Calculated properties

| compound | space group | functional | real part ε1 of the complex permittivity for 633 nm light | Im(ε) at 633 nm |
|---|---|---|---|---|
| Mg₂RhAu₅ | Pbam | r²SCAN | -7.8 | 23 |
| La3Pt13B2 | P6/mmm | r²SCAN | -3.5 | 24 |